{"compound": "tetragonal Al₂BP₃", "space_group": "#119", "method": "PBEsol", "minimum optical phonon frequency ω_min at the Γ point (imaginary modes negative) [cm-1]": 117.5, "direction-averaged CLTE at room temperature [ppm/°C]": 3.308, "Grüneisen coefficient at a temperature of 300 K": 0.545, "C_p at room temperature [J/(mol K)]": 116.94, "entropy S at T = 298.15 K [J/(mol K)]": 109.98}
{"compound": "Hf2N", "space_group": "R-3m", "method": "PET-OMAD-S (machine-learned potential)", "minimum optical phonon frequency ω_min at the Γ point (imaginary modes negative) [cm-1]": 118.7, "direction-averaged CLTE at room temperature [ppm/°C]": 7.711, "Grüneisen coefficient at a temperature of 300 K": 1.739, "C_p at room temperature [J/(mol K)]": 64.59, "entropy S at T = 298.15 K [J/(mol K)]": 85.02}
{"compound": "trigonal N₂STi₂", "space_group": "#164", "method": "PET-OMAD-S (machine-learned potential)", "minimum optical phonon frequency ω_min at the Γ point (imaginary modes negative) [cm-1]": 176.7, "direction-averaged CLTE at room temperature [ppm/°C]": 7.777, "linear thermal expansivity normal to the c-axis at room temperature [ppm/°C]": 4.116, "linear thermal expansion coefficient parallel to the c axis at room temperature [ppm/°C]": 15.10, "Grüneisen coefficient at a temperature of 300 K": 1.546, "C_p at room temperature [J/(mol K)]": 95.70}
{"compound": "orthorhombic titanium monosilicide (TiSi)", "space_group": "#63", "experiment": "TiSi (Pnma): linear thermal expansion coefficient = 8.8 10⁻⁶/K (293 to 643 K), heat capacity = 45.4 J/(mol K) (298 K); TiSi (orthorhombic, Pnma): standard entropy = 49 J/(mol K) (298 K)", "method": "r2SCAN", "minimum optical phonon frequency ω_min at the Γ point (imaginary modes negative) [cm-1]": 193.9, "direction-averaged CLTE at room temperature [ppm/°C]": 7.811, "Grüneisen coefficient at a temperature of 300 K": 1.499, "C_p at room temperature [J/(mol K)]": 42.84, "entropy S at T = 298.15 K [J/(mol K)]": 40.30}